Formula  Space group  Theory  Remark  Magnetic moment [μB per formula unit]
YCuO3  Pbcm  r2SCAN+U  -  0.00
bixbyite V2O3  -  HSE06 hybrid DFT  -  0.00
trigonal Y8Sc18SnN27  P-3m1, trigonal  r2SCANh  -  0.00
orthorhombic PaTe  Cmcm, orthorhombic  vdW-DF-cx  -  0.00
Ti5Mn2Co21  P-3m1  DFT (PBE)  another spin order may be lower  17.19
C8H5NiS5  P21  DFT-LDA  other calculations of this phase find no net moment  0.93
tetragonal Ba2ScAg3Sb4  P-4m2, tetragonal  r2SCAN+rVV10  -  0.45
VMnGa5  P4/mbm  r2SCAN meta-GGA  -  0.00
MnRu2Sb  Fm-3m  DFT-LDA  other calculations of this phase find no net moment  4.02
orthorhombic CdZnS2  Pna21, orthorhombic  r2SCAN+rVV10  -  0.00
triclinic FeGe(OH)6  P1, triclinic  RPBE  -  2.00
orthorhombic MnFe2Pt4Ni5  Pmmm, orthorhombic  r2SCAN meta-GGA  another spin order may be lower  15.82
tetragonal CuSi2BS6  I-42d, tetragonal  r2SCAN meta-GGA  -  0.00
monoclinic MgMnGe2N4  Cm, monoclinic  DFT (PBEsol)  another spin order may be lower  4.92
tetragonal Rb2(N3)I  P4/mbm, tetragonal  r2SCAN+rVV10  -  0.00
triclinic RuP3  P-1, triclinic  r2SCAN meta-GGA  -  0.00
orthorhombic Co2Al2SnSi  Imma, orthorhombic  DFT (PBEsol)  another spin order may be lower  0.90
orthorhombic CaC7  Cmmm, orthorhombic  r2SCAN meta-GGA  -  0.00
alpha-ZrNCl  Pmmn, orthorhombic  HSE06+D3  -  0.00
orthorhombic ZrTiTe3  Cmc21, orthorhombic  r2SCAN+rVV10  -  1.94
rhombohedral Ba2La2As3  R-3m, rhombohedral  optB86b-vdW  -  0.00
trigonal KSrMoCl6  P-31c, trigonal  r2SCAN+U+rVV10  -  3.00
trigonal Sr2Mg3S5  P3, trigonal  r2SCAN meta-GGA  -  0.00
trigonal NiAgB2Br8  P-3m1, trigonal  LDA+U  another spin order may be lower  1.10
cubic USb  Pm-3m, cubic  DFT (PBEsol)  -  2.78
BiIn2GaS6  P21/m  r2SCAN+rVV10  -  0.00
HoY3O6  Ia-3  r2SCAN+rVV10  4f moments left out  0.00
V3ZnN  Cmcm  r2SCAN meta-GGA  -  0.00
LaRhSb  Pnma  r2SCAN meta-GGA  -  0.00
Sc4NiAu3Pb4  P-43m  r2SCAN meta-GGA  -  0.00
monoclinic NOCl3  P21/m, monoclinic  r2SCAN+D4  -  0.00
Zn2SiS4  Pnma  HSE06+D3  -  0.00